Calculated properties

We ran HSEsol on Ag4MgSnTe4 (R-3m) and found that its E_f is -0.33 eV atom⁻¹.
We ran HSE (33% exact exchange) on GaN, doped with 10^15.3 cm⁻³ Mg, grown at 1050 °C with anion share 1 and 10^0 bar of hydrogen, annealed at 950 °C (remark: hydrogen from H2 or its compound with the anion, whichever gives it the lower chemical potential) and found that its acceptor level E_A is 0.461 eV.